Compound  Symmetry  Functional  Unit cell volume [Å³]  Number of atoms in the cell
Ni₄FeLa  P6₂22, no. 180  r2SCAN  259.4  18